Computed values

At the r²SCAN level, Ca2Ag5Zn4 (space group Immm) shows a density of states at the Fermi level of 0.32 per eV per atom. At the r²SCAN level, monoclinic FeZr$_4$Se$_8$ (space group C2/m) shows a density of states at the Fermi level of 0.32 per eV per atom. At the r²SCAN level, tetragonal LaFe$_2$GeSi (space group I4mm) shows a density of states at the Fermi level of 0.43 per eV per atom. At the r²SCAN level, trigonal SrMgPt$_2$Ga$_2$ (space group P-3m1) shows a density of states at the Fermi level of 0.38 per eV per atom. At the r²SCAN level, orthorhombic Nb$_2$VSi$_6$ (space group C222) shows a density of states at the Fermi level of 0.41 per eV per atom. According to r²SCAN, orthorhombic IrSi$_2$ (space group Cmce) has a density of states at the Fermi level of 0.16 per eV per atom. At the r2SCAN+rVV10 level, monoclinic NiRhTe$_4$ (space group P2/m) shows a density of states at the Fermi level of 0.32 per eV per atom. At the r2SCAN+rVV10 level, orthorhombic La$_3$MnSe$_6$ (space group Cmc2$_1$) shows a density of states at the Fermi level of 0.45 per eV per atom. At the r²SCAN level, V2W6Al (space group C2/m) shows a density of states at the Fermi level of 0.67 per eV per atom. At the r²SCAN level, La2Rh3ZnSi4 (space group P-4m2) shows a density of states at the Fermi level of 0.54 per eV per atom. According to r²SCAN, monoclinic Sc$_3$Zr$_2$Fe$_2$ (space group C2/m) has a density of states at the Fermi level of 0.90 per eV per atom. According to r²SCAN, tetragonal Au$_4$In$_3$ (space group I4/mmm) has a density of states at the Fermi level of 0.27 per eV per atom. According to r²SCAN, monoclinic Y$_4$Ta$_2$Sn$_3$C$_3$ (space group C2/c) has a density of states at the Fermi level of 0.34 per eV per atom. According to r2SCAN+rVV10, Cs3PaNp2Se6 (space group C2/m) has a density of states at the Fermi level of 0.46 per eV per atom. At the r2SCAN+rVV10 level, rhombohedral ordered ThSb$_{0.8}$As$_{0.2}$ (space group R-3m) shows a density of states at the Fermi level of 0.71 per eV per atom. At the r²SCAN level, orthorhombic VPd$_5$Cu$_2$ (space group Pbam) shows a density of states at the Fermi level of 0.58 per eV per atom. According to r²SCAN, NiPdCuGa (space group F-43m) has a density of states at the Fermi level of 0.51 per eV per atom. According to r2SCAN+rVV10, tetragonal Ca$_4$PtBiO (space group I4mm) has a density of states at the Fermi level of 0.39 per eV per atom. According to r²SCAN, tetragonal NbV$_5$Ir$_2$ (space group P-4m2) has a density of states at the Fermi level of 0.50 per eV per atom. According to r2SCAN+rVV10, monoclinic Y$_6$Sb$_2$PTe$_3$ (space group C2/m) has a density of states at the Fermi level of 0.32 per eV per atom. At the r2SCAN+rVV10 level, trigonal Ta$_3$Te$_4$Se$_2$ (space group P3m1) shows a density of states at the Fermi level of 0.41 per eV per atom. According to r²SCAN, Sc4Sn2CN (space group P-3m1) has a density of states at the Fermi level of 0.40 per eV per atom. At the r²SCAN level, orthorhombic SrYSi$_3$ (space group Cmcm) shows a density of states at the Fermi level of 0.51 per eV per atom. At the r²SCAN level, triclinic Ta$_2$Nb$_6$V (space group P-1) shows a density of states at the Fermi level of 1.26 per eV per atom. According to r²SCAN, hexagonal LaMgSn (space group P6$_3$/mmc) has a density of states at the Fermi level of 0.22 per eV per atom. According to r²SCAN, Ti2FePt2CuAl2 (space group P-4m2) has a density of states at the Fermi level of 0.48 per eV per atom. At the r²SCAN level, orthorhombic Ca$_2$Cu$_4$In$_3$ (space group Cmce) shows a density of states at the Fermi level of 0.40 per eV per atom. At the r²SCAN level, monoclinic Cu$_5$Au$_3$Zn$_3$ (space group Cm) shows a density of states at the Fermi level of 0.27 per eV per atom. According to r²SCAN, orthorhombic Sc$_6$Co$_2$Ni (space group Immm) has a density of states at the Fermi level of 0.74 per eV per atom. At the r²SCAN level, NdAuAl (space group Pnma) shows a density of states at the Fermi level of 0.69 per eV per atom. According to r2SCAN+rVV10, tetragonal In$_4$As$_3$Te (space group I-42m) has a density of states at the Fermi level of 0.30 per eV per atom. At the r²SCAN level, tetragonal TiRh$_6$Ga (space group P4/mmm) shows a density of states at the Fermi level of 0.76 per eV per atom.